We ran r²SCAN on CdZn₃O₄ (space group P3m1) and found that its G is 31 GPa and its tensile modulus is 87 GPa.
When LiHfRhSn (space group F-43m) is calculated with GGA-PBEsol, the εs is 27.
We ran r²SCAN on Th₈In (space group I4/mmm) and found that its bare intraband plasma frequency ħω_p is 4.33 eV, its lowest plasmon excitation energy is 12.13 eV, its plasmonic figure of merit −ε′/ε″ at 633 nm is 0.84, its solar-weighted absorptance of an optically thick sample is 22 %, its visible light transmission (VLT) through a 10 nm film is 13 % and its width of the hyperbolic region is 0.00 eV.
We ran r²SCAN on NaAuSe2 (space group P21/c) and found that its stiffness matrix element C44 is 17.1 GPa, its stiffness matrix element C55 is 20.7 GPa, its stiffness matrix element C66 is 19.2 GPa, its stiffness matrix element C15 is -9.0 GPa, its stiffness matrix element C25 is 3.5 GPa and its stiffness matrix element C35 is -10.4 GPa.
We ran r²SCAN on Y₃MgIr₂PdZn₂ (space group Amm2) and found that its absorption cross section per particle volume (C_abs/V) for a small sphere immersed in water, 400 to 700 nm is 16 μm²/μm³ and its absorption cross section per particle volume (C_abs/V) for a small sphere immersed in water, 700 to 1350 nm is 4.5 μm²/μm³.
We ran r²SCAN on TiNbB₄ (space group I-4m2) and found that its calculated band gap Eg is 0.0 eV.
We ran r2SCAN+rVV10 on La₆Bi₂Te₃S (space group C2/m) and found that its La 5d orbital occupancy per atom is 2.1, its La 4f orbital occupancy per atom is 0.2, its centre of gravity of the occupied La 4f states with respect to the Fermi energy is -2.03 eV, its Bi 6s orbital occupancy per atom is 1.5, its centre of gravity of the occupied Bi 6s states with respect to the Fermi energy is -10.90 eV and its Bi 6p orbital occupancy per atom is 3.6.
When Au₂PdSn (space group I-4m2) is calculated with r²SCAN, the N(EF) with SOC is 0.41 per eV per atom.
We ran HSE on a neutral native Y interstitial (Yᵢ) in Y₆RuI₁₀ (space group P-1) (34-atom supercell) and found that its calculated largest energy gap near the Fermi level is 0.377 eV and its calculated E_LUMO − E_HOMO is 0.000 eV.
We ran r2SCAN shifted to the HSE06 gap on Sr₂ScNpO₆ (space group P2₁/c) and found that its n(0) is 1.98, its clamped-ion dielectric permittivity ε(∞) is 3.91, its refractive index at a wavelength of 589 nm is 2.02, its double refraction at long wavelengths is 0.023, its birefringence at a wavelength of 589 nm is 0.028 and its Abbe value is 34.
We ran r2SCAN with HSE06 band edges on substitutional S on the F site (S_F) in silver tetrafluoroaurate (space group I4/mcm) (at the defect's most favorable μ limit) and found that its E_f(q = +1, EF = E_VBM) is 2.42 eV, its E_f(q = 0, EF = E_VBM) is 3.33 eV and its E_f(q = -1, EF = E_VBM) is 5.20 eV.
As measured, Fe (α, Im-3m) has a density of 7.87 g/cm³. When ω-iron is calculated with r²SCAN, the lattice parameter a is 4.211 angstrom, the unit-cell edge length c is 2.404 angstrom, the volumetric mass density is 7.536 g/cm3 and the average nearest-neighbor distance ⟨dNN⟩ is 2.404 angstrom.
We ran r2SCAN with spin–orbit coupling on Sr₂CaWO₆ (space group C2/m) and found that its spin-orbit-induced spin splitting in the valence band is 0.00 meV, its k-linear spin-splitting coefficient of the valence band is 0.00 eV Å, its spin splitting of the conduction band is 0.00 meV and its spin-splitting coefficient αCB is 0.00 eV Å.
When CuCrTe₂ (space group R-3m) (at p = 8 GPa) is calculated with TM, the DOS within ~0.2 eV of EF is 0.360 states/eV per atom, the mean Fermi velocity ⟨vF⟩ is 5.230 10⁵ m/s, the spin polarisation near the Fermi level is -32.79 % and the highest spin magnetic moment among all atomic sites is 2.334 μ_B.
When Zr3AlC (space group Cmcm) is calculated with r²SCAN, the vibrational free energy at 50 K is 47 meV/atom, the vibrational free energy at 100 K is 45 meV/atom, the vibrational free energy at 200 K is 32 meV/atom, the vibrational free energy at 298 K is 11 meV/atom, the vibrational free energy at 600 K is -96 meV/atom and the vibrational free energy at 1000 K is -296 meV/atom.
When substitutional Cr on the Ta site (Cr_Ta) in anosovite-type tantalum(V) nitride (8f site at (0, 0.13, 0.56)) is calculated with HSE, the zero-phonon line for electron capture in charge state -1 is 1.22 eV, the lattice reorganization energy λ (e⁻ capture, initial q = -1) is 0.76 eV, the mean phonon energy of the q → q − 1 electron-capture transition with q = -1 is 72 meV, the lower bound on the Huang–Rhys factor S for electron capture in charge state -1 is 10.6 and the classical barrier height Eb for radiationless electron capture at defect charge -1 is 0.07 eV.
We ran r²SCAN on ZrCo₆Ge₆ (space group Immm) and found that its Ge 4p orbital occupancy per atom is 2.9 and its centre of gravity of the occupied Ge 4p states with respect to the Fermi energy is -4.30 eV.
We ran HSE on Gd2GeO5 (space group Pnma) and found that its calculated band gap Eg is 5.1 eV.
We ran r²SCAN on CaIrSn (space group Pnma) and found that its Im ε_inter at ħω = 3 eV is 9.2 and its Im ε_inter at ħω = 5 eV is 6.8.
When Lu₆Zn₂₃ (space group Fm-3m) is calculated with r²SCAN, the bulk elastic modulus is 91 GPa.
We ran r²SCAN on Sr2MgRh4As3 (space group P-4m2) and found that its average QTAIM atomic volume of Sr is 17.2 Å³, its average QTAIM atomic volume of Mg is 6.0 Å³, its average QTAIM atomic volume of Rh is 21.6 Å³ and its average QTAIM atomic volume of As is 20.1 Å³.
We ran LDA on AlGe₂Sb (space group I-42d) (+1.6% biaxial strain parallel to (001)) (remark: doubtful: the gap is so narrow that the bands may be crossed or inverted) and found that its calculated band gap Eg is 0.1 eV.
When SrCuZnAl (space group R3m) is calculated with r²SCAN, the orbital-resolved DOS at EF for Sr 4d (eV⁻¹ per Sr atom) is 0.58, the orbital-resolved DOS at EF for Cu 3d (eV⁻¹ per Cu atom) is 0.067, the orbital-resolved DOS at EF for Zn 3d (eV⁻¹ per Zn atom) is 0.010 and the orbital-resolved DOS at EF for Al 3p (eV⁻¹ per Al atom) is 0.42.
We ran r2SCAN+U and HSE06 on CaMn₂(P₂O₇)₂ (space group P1) and found that its highest polar LO phonon frequency is 1298 cm-1.
When chalcopyrite beryllium silicon nitride is calculated with r²SCAN (remark: doubtful), the reciprocal of the direction-averaged inverse hole effective mass is 0.685 m0.
When Nb2V10Au3Hg (space group Pmmm) (u: 4.5, double counting: fixed, bands: r2scan, kelvin: 600) is calculated with r2SCAN+DMFT at 600 K with U = 4.5 eV and a fixed double counting, the magnetic-ion share of the DMFT DOS at the gap edge where that share is smaller (0 if gapless or if a wide band sets the gap) is 0.00 %.
We ran r2SCAN shifted to the HSE06 gap on CmHSe (space group P-6m2) and found that its n(0) is 2.78, its clamped-ion dielectric permittivity ε(∞) is 7.70, its refractive index at a wavelength of 589 nm is 2.98, its double refraction at long wavelengths is 0.033, its birefringence at a wavelength of 589 nm is 0.025 and its threshold energy for direct absorption of 1 per micrometer is 2.90 eV.
When a film of a-Nb₀.₆Ba₀.₄O₁.₉ on 4H-SiC is calculated with r2SCAN with hybrid band edges (remark: a learned potential made the glass), the VBM of 4H-SiC relative to Nb₀.₆Ba₀.₄O₁.₉ is 3.06 eV.
When La₂MgMoO₆ (space group P-1) is calculated with r2SCAN+U, the maximum sphere-projected spin moment is 1.07 μ_B.
We ran r2SCAN with spin–orbit coupling on electron transport in MgGa₂GeN₄ (space group I-42m) and found that its peak τ-scaled power factor σS²/τ at room temperature is 1.9 ×10¹⁰ W/(m K² s), its peak τ-scaled power factor σS²/τ at 600 K is 5.1 ×10¹⁰ W/(m K² s) and its peak τ-scaled power factor σS²/τ at 900 K is 9.2 ×10¹⁰ W/(m K² s).
We ran r2SCAN+rVV10 on (H₃O)Br·H₂O (space group P2₁/c) and found that its stiffness matrix element C11 is 20.4 GPa, its stiffness matrix element C12 is 11.3 GPa, its stiffness matrix element C13 is 13.8 GPa, its stiffness matrix element C22 is 27.7 GPa, its stiffness matrix element C23 is 13.9 GPa and its stiffness matrix element C33 is 30.8 GPa.
We ran r2SCAN with HSE06 band edges on substitutional P on the Si site (P_Si) in pyrope (Mg₃Al₂Si₃O₁₂) and found that its PL band width W(300 K) for hole capture by the 0 state is 1.20 eV.